formula, space group, case, theory, median free path of the heat carriers [nm], median group velocity of heat-carrying phonons [km/s], median lifetime of heat-carrying phonons [ps]
C4Ca2FeMgO12, #2, evaluated at temperature T = 300 K, r²SCAN+U, 15, 3.6, 3.6
Rb2Ti6O13 (rubidium hexatitanate), #12, evaluated at temperature T = 300 K, r²SCAN, 18, 3.2, 6.3
MgCr2SnSe6, R3, at 600 K, r²SCAN, 33, 2.4, 11
AlBa2LaTe5, #36, evaluated at temperature T = 300 K, r²SCAN+rVV10, 20, 1.4, 12
As4BeSn2Zn, #82, evaluated at temperature T = 600 K, r²SCAN, 93, 2.2, 36
Fe2LiN3Sr2, #15, evaluated at temperature T = 600 K, r²SCAN, 13, 2.9, 4.2
TiCl3 (titanium trichloride), #15, evaluated at temperature T = 300 K, r²SCAN+U+rVV10, 15, 2.1, 6.2
SrYO(BO3), Pnma, at 300 K, r²SCAN, 19, 2.6, 6.2
CuSc5Te8, #216, evaluated at temperature T = 300 K, r²SCAN+rVV10, 65, 1.7, 30
Na4SiO4 (sodium orthosilicate), #2, evaluated at temperature T = 300 K, r²SCAN, 12, 3.3, 3.5
GaMgMoO4, #74, evaluated at temperature T = 300 K, r²SCAN+U, 170, 3.8, 35
BaF5Y, #15, evaluated at temperature T = 300 K, r²SCAN, 12, 2.4, 4.2
MgGa2SnN4, I-42m, at 300 K, r²SCAN, 320, 4.1, 70
CsNaHfO3, Cmcm, at 300 K, r²SCAN, 22, 2.1, 12
BeTe4Zn3, #121, evaluated at temperature T = 300 K, r²SCAN+rVV10, 380, 2.1, 170
famatinite-type Cu3SbSe4, -, evaluated at temperature T = 300 K, r²SCAN, 73, 2.0, 38
Au2V, #71, evaluated at temperature T = 300 K, r²SCAN, 27, 2.0, 14
Ag2CdGa2S8Zn3, #1, evaluated at temperature T = 300 K, r²SCAN, 140, 2.1, 61
full-Heusler AlFe2Ta, #225, evaluated at temperature T = 600 K, r²SCAN, 90, 3.7, 25
CsLi2BS3, Pnma, at 300 K, r²SCAN, 2.1, 1.4, 1.8
Li4N6Si2Sr3, #12, evaluated at temperature T = 300 K, r²SCAN, 13, 3.0, 4.7
Cr2O5 (dichromium pentoxide), #59, evaluated at temperature T = 300 K, r²SCAN+U+rVV10, 21, 3.0, 6.4
CuFeAlO4, P21, at 600 K, r²SCAN+U, 30, 4.1, 5.4
Ca3CuIrO6, #15, evaluated at temperature T = 300 K, r²SCAN, 21, 2.9, 5.3